First-principles data

r2SCAN shifted to the HSE06 gap + SOC predicts that MgBiKI6 in P312, trigonal has a refractive index at 589 nm (E ⊥ c) of 2.64 and an index of refraction for c-polarized light (589 nm) of 2.47. r2SCAN gives GaMgLa2 in P4/mmm, tetragonal (remark: metallic, and in good metals electrons carry most of the heat) a Pugh ratio (K/G) of 2.01, a longitudinal wave speed c_L of 3.61 km/s, a transverse acoustic velocity of 1.97 km/s, an average acoustic velocity of 2.20 km/s, a Debye temperature of 213 K and a theoretical minimum κ_L of 0.44 W/mK. DD-r2SCANH with spin-orbit coupling predicts that beta-selenium(IV) oxide has a minimum direct energy gap less the fundamental gap with the dielectric-dependent hybrid DD-r²SCANH of 0.24 eV. r2SCAN+rVV10 gives MgSb2 in Immm, orthorhombic (remark: metallic, and in good metals electrons carry most of the heat) a Pugh ratio (K/G) of 2.09, a longitudinal wave speed c_L of 4.04 km/s, a transverse acoustic velocity of 2.18 km/s, an average acoustic velocity of 2.44 km/s, a Debye temperature of 245 K and a theoretical minimum κ_L of 0.53 W/mK. LDA (VWN) predicts that a sheet of GeSe (germanium monoselenide) in R-3m, rhombohedral (layer count 3) has an orientationally averaged effective hole mass (harmonic average) of 0.258 m₀. r2SCAN predicts that Cs3LaF6 in C2/m has a splitting of the top two valence bands of 0.01 eV. r2SCAN gives the YIr2/AlN(000-1) interface an interface energy of 1.68 J m-2. r2SCAN+rVV10 predicts that In4CdSb4S in R3m, rhombohedral has a solar-weighted absorptance of an optically thick sample of 63 %, a visible transmittance T_vis at a film thickness of 10 nm of 33 %, a hyperbolic window width of 0.00 eV and a mean imaginary part of the interband dielectric function from 800 to 2500 nm of 2.3. r2SCAN+rVV10 predicts that ordered Ba0.5Ca0.5Te in P63/mmc, hexagonal has a per-atom electron population of the occupied Ba(5p) states of 6.0, an occupied Ba 5p band center relative to the valence band maximum of -13.07 eV, a per-atom electron population of the occupied Te(5s) states of 1.9, an occupied Te 5s band center relative to the valence band maximum of -9.88 eV, a per-atom electron population of the occupied Te(5p) states of 5.4 and an occupied Te 5p band center relative to the valence band maximum of -1.52 eV. r2SCAN gives Ga2RhV5 in P-4m2, tetragonal a cell parameter a of 4.719 Å, a length of lattice vector c of 4.808 Å, a density ρ of 7.707 g/cc and a mean nearest-neighbor separation of 2.420 Å. r2SCAN+rVV10 gives La4GeBi2Se in P2/m, monoclinic a solar-weighted absorptance of an optically thick sample of 62 %, a visible transmittance T_vis at a film thickness of 10 nm of 44 %, a hyperbolic window width of 0.00 eV and a mean imaginary part of the interband dielectric function from 800 to 2500 nm of 14. r2SCAN+rVV10 predicts that chalcopyrite silver gallium telluride (remark: without LO-TO splitting) has a highest optical phonon frequency at Γ of 205 cm-1. r2SCAN predicts that ordered La2GeS0.5Se0.5 in Imma, orthorhombic (Imma chemical order, 62% hetero-pairs) has a density ρ of 5.782 g/cc, a mean nearest-neighbor separation of 3.064 Å, a cell parameter a of 8.722 Å, a b-axis lattice constant of 12.31 Å and a length of lattice vector c of 8.688 Å. r2SCAN+rVV10 predicts that ReRb2I2Br4 in I4/m, tetragonal has an effective mass of electrons in the (001) plane of 3.2 m₀ and an electron effective mass along c of 6.6 m₀. r2SCAN gives VO2F (vanadium dioxyfluoride) in P1, triclinic a C24 of 5.5 GPa, a C25 of 5.3 GPa, a C26 of 4.2 GPa, a C34 of 16.8 GPa, a C35 of 8.2 GPa and a C36 of -5.9 GPa. r2SCAN predicts that Ba3O2Cl in C2/m, monoclinic has a density ρ of 4.08 g/cc, an energy above the lowest-energy combination of other phases of 56 meV atom⁻¹, an E_coh of 4.72 eV atom⁻¹ and a total DOS at the Fermi energy of 0.16 per eV per atom.